Computed values

Compound; Symmetry; Method; Remark; Result
Sn5TeSe4; C2/m; HSE06 + SOC; -; "Seebeck coefficient S of the undoped material in its most conductive direction at 300 K -81 μV K⁻¹; Seebeck coefficient S of the undoped material in its most conductive direction at 600 K -26 μV K⁻¹; Seebeck coefficient S of the undoped material in its most conductive direction at 900 K 1 μV K⁻¹; 300 K undoped thermopower along the axis of second-highest σ -77 μV K⁻¹; 600 K undoped thermopower along the axis of second-highest σ -28 μV K⁻¹; 900 K undoped thermopower along the axis of second-highest σ 11 μV K⁻¹"
monoclinic GeAs; C2/m; HSE06 + SOC; -; "Seebeck coefficient S of the undoped material in its most conductive direction at 600 K 259 μV K⁻¹; Seebeck coefficient S of the undoped material in its most conductive direction at 900 K 222 μV K⁻¹; 600 K undoped thermopower along the axis of second-highest σ -335 μV K⁻¹; 900 K undoped thermopower along the axis of second-highest σ -195 μV K⁻¹; intrinsic Seebeck coefficient along the least conductive principal axis at 600 K -858 μV K⁻¹; intrinsic Seebeck coefficient along the least conductive principal axis at 900 K -675 μV K⁻¹"
tetragonal Cu4CdZnSn2S8; P-42m; r²SCAN + SOC; The undoped crystal's own electrons and holes change the coefficient by 10 μV/K or more up to 10¹⁹ per cm³ at 600 K and up to 10²⁰ at 900 K, and the second set's often at heavier doping and lower temperature too. Those values, of which some even have their sign reversed, hang on the gap, and on giving electrons and holes the same relaxation time. r2SCAN usually makes a gap too narrow. HSE06 gives these bands a gap of 1.13 eV; "S (undoped, 300 K) -375 μV K⁻¹; S (undoped, 600 K) -174 μV K⁻¹; S (undoped, 900 K) -119 μV K⁻¹"
orthorhombic Cs2Te2; Pbam; r²SCAN + SOC; The undoped crystal's own electrons and holes change the coefficient by 10 μV/K or more up to 10¹⁸ per cm³ at 900 K, and the second set's often at heavier doping and lower temperature too. Those values hang on the gap, and on giving electrons and holes the same relaxation time. r2SCAN usually makes a gap too narrow. HSE06 gives these bands a gap of 1.74 eV; "Seebeck coefficient along a at zero doping and T = 600 K -550 μV K⁻¹; Seebeck coefficient along a at zero doping and T = 900 K -243 μV K⁻¹; intrinsic Seebeck coefficient along the b axis at 600 K -680 μV K⁻¹; intrinsic Seebeck coefficient along the b axis at 900 K -613 μV K⁻¹; Seebeck coefficient S_c of the undoped material at 600 K 786 μV K⁻¹; Seebeck coefficient S_c of the undoped material at 900 K 565 μV K⁻¹"
orthorhombic RuGa2; Fddd; HSE06 + SOC; -; "S (undoped, 600 K) 372 μV K⁻¹; S (undoped, 900 K) 251 μV K⁻¹"
orthorhombic GeSeS; Pmm2; r²SCAN + SOC; The undoped crystal's own electrons and holes change the coefficient by 10 μV/K or more up to 10¹⁸ per cm³ at 300 K, up to 10¹⁹ at 600 K and up to 10²⁰ at 900 K, and the second set's often at heavier doping and lower temperature too. Those values, of which some even have their sign reversed, hang on the gap, and on giving electrons and holes the same relaxation time. r2SCAN usually makes a gap too narrow. HSE06 gives these bands a gap of 0.92 eV; "Seebeck coefficient S_c of the undoped material at 300 K -602 μV K⁻¹; Seebeck coefficient S_c of the undoped material at 600 K -399 μV K⁻¹; Seebeck coefficient S_c of the undoped material at 900 K -347 μV K⁻¹"
orthorhombic Sr3AlSb3; Cmce; HSE06 + SOC; -; "Seebeck coefficient along a at zero doping and T = 900 K 34 μV K⁻¹; intrinsic Seebeck coefficient along the b axis at 600 K -112 μV K⁻¹; intrinsic Seebeck coefficient along the b axis at 900 K -58 μV K⁻¹; Seebeck coefficient S_c of the undoped material at 600 K -34 μV K⁻¹"
monoclinic Tl4GeS4; Cc; r²SCAN + SOC; -; "Seebeck coefficient S of the undoped material in its most conductive direction at 900 K 30 μV K⁻¹; 900 K undoped thermopower along the axis of second-highest σ -694 μV K⁻¹; intrinsic Seebeck coefficient along the least conductive principal axis at 900 K -464 μV K⁻¹"
ThPtSn; F-43m; r²SCAN + SOC; The undoped crystal's own electrons and holes change the coefficient by 10 μV/K or more up to 10¹⁸ per cm³ at 600 K and up to 10¹⁹ at 900 K, and the second set's often at heavier doping and lower temperature too. Those values hang on the gap, and on giving electrons and holes the same relaxation time. HSE06 gives these bands a gap of 0.95 eV; "S (undoped, 600 K) -17 μV K⁻¹; S (undoped, 900 K) -4 μV K⁻¹"
SbSe2; C2/m; HSE06 + SOC; -; "S (undoped, 600 K) -198 μV K⁻¹; S (undoped, 900 K) -132 μV K⁻¹"
tetragonal Ag5(PO4)Te; P4/nmm; r²SCAN + SOC; The undoped crystal's own electrons and holes change the coefficient by 10 μV/K or more up to 10¹⁹ per cm³ at 900 K, and the second set's often at heavier doping and lower temperature too. Those values hang on the gap, and on giving electrons and holes the same relaxation time. r2SCAN usually makes a gap too narrow. HSE06 gives these bands a gap of 1.37 eV; "S (undoped, 600 K) -79 μV K⁻¹; S (undoped, 900 K) -33 μV K⁻¹"
tetragonal LiSi; I4_1/a; HSE06 + SOC; -; "Seebeck coefficient along a at zero doping and T = 300 K -139 μV K⁻¹; Seebeck coefficient along a at zero doping and T = 600 K -90 μV K⁻¹; Seebeck coefficient along a at zero doping and T = 900 K -60 μV K⁻¹; Seebeck coefficient S_c of the undoped material at 300 K 79 μV K⁻¹; Seebeck coefficient S_c of the undoped material at 600 K 28 μV K⁻¹; Seebeck coefficient S_c of the undoped material at 900 K 15 μV K⁻¹"
tetragonal CuGa3As2Te2; P-4m2; HSE06 + SOC; -; "S (undoped, 600 K) -398 μV K⁻¹; S (undoped, 900 K) -298 μV K⁻¹"
ZnInGeAs3; Cm; r²SCAN + SOC; The undoped crystal's own electrons and holes change the coefficient by 10 μV/K or more up to 10¹⁹ per cm³ at 300 K, up to 10¹⁹ at 600 K and up to 10²⁰ at 900 K, and the second set's often at heavier doping and lower temperature too. Those values, of which some even have their sign reversed, hang on the gap, and on giving electrons and holes the same relaxation time. r2SCAN usually makes a gap too narrow. HSE06 gives these bands a gap of 0.25 eV; "Seebeck coefficient S of the undoped material in its most conductive direction at 300 K -9 μV K⁻¹; Seebeck coefficient S of the undoped material in its most conductive direction at 600 K -37 μV K⁻¹; Seebeck coefficient S of the undoped material in its most conductive direction at 900 K -62 μV K⁻¹; 300 K undoped thermopower along the axis of second-highest σ -87 μV K⁻¹; 600 K undoped thermopower along the axis of second-highest σ -66 μV K⁻¹; 900 K undoped thermopower along the axis of second-highest σ -42 μV K⁻¹"
Zr2Ni2InBi; I-42d; r²SCAN + SOC; The undoped crystal's own electrons and holes change the coefficient by 10 μV/K or more up to 10¹⁹ per cm³ at 600 K and up to 10²⁰ at 900 K, and the second set's often at heavier doping and lower temperature too. Those values, of which some even have their sign reversed, hang on the gap, and on giving electrons and holes the same relaxation time. HSE06 gives these bands a gap of 0.50 eV; "Seebeck coefficient along a at zero doping and T = 300 K -230 μV K⁻¹; Seebeck coefficient along a at zero doping and T = 600 K -141 μV K⁻¹; Seebeck coefficient along a at zero doping and T = 900 K -137 μV K⁻¹; Seebeck coefficient S_c of the undoped material at 300 K -346 μV K⁻¹; Seebeck coefficient S_c of the undoped material at 600 K -241 μV K⁻¹; Seebeck coefficient S_c of the undoped material at 900 K -213 μV K⁻¹"
monoclinic Ag2Ga2SeS3; C2; r²SCAN + SOC; -; S (undoped, 900 K) -618 μV K⁻¹